Computed values

With r2SCAN, we obtain for Ge3Hf4Mo [I4/mcm] an orbital-resolved DOS at EF for Hf 5d (eV⁻¹ per Hf atom) of 0.45, an orbital-resolved DOS at EF for Mo 4d (eV⁻¹ per Mo atom) of 0.56, an orbital-resolved DOS at EF for Ge 4s (eV⁻¹ per Ge atom) of 0.009 and an orbital-resolved DOS at EF for Ge 4p (eV⁻¹ per Ge atom) of 0.068.
With r2SCAN, we obtain for Ni2AuSe4 [P-1] an orbital-resolved DOS at EF for Ni 3d (eV⁻¹ per Ni atom) of 0.79, an orbital-resolved DOS at EF for Au 5d (eV⁻¹ per Au atom) of 0.25 and an orbital-resolved DOS at EF for Se 4p (eV⁻¹ per Se atom) of 0.51.
Calculations on Co12Nb2P7 [P-6] with r2SCAN yield an orbital-resolved DOS at EF for Nb 4d (eV⁻¹ per Nb atom) of 0.74, an orbital-resolved DOS at EF for Co 3d (eV⁻¹ per Co atom) of 0.45 and an orbital-resolved DOS at EF for P 3p (eV⁻¹ per P atom) of 0.094.
Calculations on B2 YZn [Pm-3m] with r2SCAN yield an orbital-resolved DOS at EF for Y 4d (eV⁻¹ per Y atom) of 1.47 and an orbital-resolved DOS at EF for Zn 3d (eV⁻¹ per Zn atom) of 0.023.
With r2SCAN, we obtain for Co2InZn [Pmmm] an orbital-resolved DOS at EF for Co 3d (eV⁻¹ per Co atom) of 0.45, an orbital-resolved DOS at EF for Zn 3d (eV⁻¹ per Zn atom) of 0.011, an orbital-resolved DOS at EF for In 5s (eV⁻¹ per In atom) of 0.036 and an orbital-resolved DOS at EF for In 5p (eV⁻¹ per In atom) of 0.23.
With r2SCAN, we obtain for Cu5La12Mg [Immm] an orbital-resolved DOS at EF for La 5d (eV⁻¹ per La atom) of 1.37, an orbital-resolved DOS at EF for La 4f (eV⁻¹ per La atom) of 0.13 and an orbital-resolved DOS at EF for Cu 3d (eV⁻¹ per Cu atom) of 0.15.
Calculations on CaBi3 [Cmcm] with r²SCAN+rVV10 yield an orbital-resolved DOS at EF for Ca 3d (eV⁻¹ per Ca atom) of 0.32, an orbital-resolved DOS at EF for Bi 6s (eV⁻¹ per Bi atom) of 0.042 and an orbital-resolved DOS at EF for Bi 6p (eV⁻¹ per Bi atom) of 0.56.
With r2SCAN, we obtain for Cu4MnZn [C2/m] an orbital-resolved DOS at EF for Mn 3d (eV⁻¹ per Mn atom) of 0.39, an orbital-resolved DOS at EF for Cu 3d (eV⁻¹ per Cu atom) of 0.070 and an orbital-resolved DOS at EF for Zn 3d (eV⁻¹ per Zn atom) of 0.007.
With r2SCAN, we obtain for GeRhYb [Pnma] an orbital-resolved DOS at EF for Yb 5d (eV⁻¹ per Yb atom) of 0.37, an orbital-resolved DOS at EF for Yb 4f (eV⁻¹ per Yb atom) of 1.86, an orbital-resolved DOS at EF for Rh 4d (eV⁻¹ per Rh atom) of 0.44, an orbital-resolved DOS at EF for Ge 4s (eV⁻¹ per Ge atom) of 0.021 and an orbital-resolved DOS at EF for Ge 4p (eV⁻¹ per Ge atom) of 0.42.
Calculations on Rh2Sn3Y3 [Cmcm] with r2SCAN yield an orbital-resolved DOS at EF for Y 4d (eV⁻¹ per Y atom) of 0.59, an orbital-resolved DOS at EF for Rh 4d (eV⁻¹ per Rh atom) of 0.48, an orbital-resolved DOS at EF for Sn 5s (eV⁻¹ per Sn atom) of 0.024 and an orbital-resolved DOS at EF for Sn 5p (eV⁻¹ per Sn atom) of 0.36.
With r2SCAN, we obtain for Ca3Ag3Al8 [Immm] an orbital-resolved DOS at EF for Ca 3d (eV⁻¹ per Ca atom) of 0.30, an orbital-resolved DOS at EF for Ag 4d (eV⁻¹ per Ag atom) of 0.039 and an orbital-resolved DOS at EF for Al 3p (eV⁻¹ per Al atom) of 0.25.
Calculations on Fe3Ga2 [R-3m] with r2SCAN yield an orbital-resolved DOS at EF for Fe 3d (eV⁻¹ per Fe atom) of 0.58, an orbital-resolved DOS at EF for Ga 4s (eV⁻¹ per Ga atom) of 0.030 and an orbital-resolved DOS at EF for Ga 4p (eV⁻¹ per Ga atom) of 0.22.
With r2SCAN, we obtain for CoFe [Imma] an orbital-resolved DOS at EF for Fe 3d (eV⁻¹ per Fe atom) of 0.34 and an orbital-resolved DOS at EF for Co 3d (eV⁻¹ per Co atom) of 0.39.
Calculations on Sm2Fe17H3 [R-3m] with r2SCAN yield an orbital-resolved DOS at EF for Sm 5d (eV⁻¹ per Sm atom) of 0.38, an orbital-resolved DOS at EF for Fe 3d (eV⁻¹ per Fe atom) of 0.45 and an orbital-resolved DOS at EF for H 1s (eV⁻¹ per H atom) of 0.068.
With r²SCAN+U, we obtain for K4Np3O12Tl [Im-3m] an orbital-resolved DOS at EF for Tl 6s (eV⁻¹ per Tl atom) of 0.16, an orbital-resolved DOS at EF for Tl 6p (eV⁻¹ per Tl atom) of 0.00, an orbital-resolved DOS at EF for Np 6d (eV⁻¹ per Np atom) of 0.004, an orbital-resolved DOS at EF for Np 5f (eV⁻¹ per Np atom) of 0.069 and an orbital-resolved DOS at EF for O 2p (eV⁻¹ per O atom) of 0.005.
With r2SCAN, we obtain for Ba2Ni2CuN2 [Cmce] an orbital-resolved DOS at EF for Ba 5d (eV⁻¹ per Ba atom) of 0.27, an orbital-resolved DOS at EF for Ni 3d (eV⁻¹ per Ni atom) of 0.46, an orbital-resolved DOS at EF for Cu 3d (eV⁻¹ per Cu atom) of 0.064 and an orbital-resolved DOS at EF for N 2p (eV⁻¹ per N atom) of 0.21.